{"formula": "B2BrI5", "sg": "Pm", "case": "at 4 GPa", "xc": "optB88-vdW", "theoretical Eg^dir [eV]": 2.038}
{"formula": "Na₂ZrSeO₆", "sg": "#148", "case": "ε_biax = -1% in the (0001) plane", "xc": "HSE", "theoretical Eg^dir [eV]": 3.970, "elastic strain energy [meV/atom]": 2.441, "direction-averaged in-plane stress σip (positive for tension) [GPa]": -3.354}
{"formula": "CdSc₂Se₄", "sg": "#111", "case": "fixed CdGa₂Se₄ cell", "xc": "DD-r2SCANH", "theoretical Eg^dir [eV]": 3.134}
{"formula": "Al₄Se₃S₃", "sg": "#8", "case": "uniaxially strained by +0.5% along [001]", "xc": "HSE06+D3(BJ)", "theoretical Eg^dir [eV]": 2.357, "elastic strain energy [meV/atom]": 0.177, "axial stress under uniaxial loading (tensile positive) [GPa]": 0.556}
{"formula": "TiTeSe₄O₁₂", "sg": "#2", "xc": "sX-LDA", "theoretical Eg^dir [eV]": 3.038}
{"formula": "CdHgSe₂", "sg": "#31", "xc": "HSE", "theoretical Eg^dir [eV]": 0.636}
{"formula": "ZnAgRhH₆", "sg": "#216", "xc": "sX-LDA", "theoretical Eg^dir [eV]": 3.232}
{"formula": "In₂Ga₄Te₃S₃", "sg": "#8", "case": "shear strain of +6.75% between the [010] and [001] directions", "xc": "r2SCAN+D3(BJ)", "theoretical Eg^dir [eV]": 1.498}
{"formula": "MgSiO₃", "sg": "#14", "case": "ε_biax = +2% in the (100) plane", "xc": "DD-PBE0", "theoretical Eg^dir [eV]": 8.441, "expt.": "unstrained MgSiO3 (enstatite, Pbca): band gap = 8.8 eV (300 K, normal-incidence specular reflectance)"}
{"formula": "MgBeSi₂As₄", "sg": "#82", "xc": "SCAN0", "theoretical Eg^dir [eV]": 2.596}
{"formula": "Na4CdAs2", "sg": "R-3m", "xc": "GW (G0W0 from HSE06)", "theoretical Eg^dir [eV]": 1.775}
{"formula": "COSe", "sg": "#160", "xc": "rev-vdW-DF2", "theoretical Eg^dir [eV]": 3.988}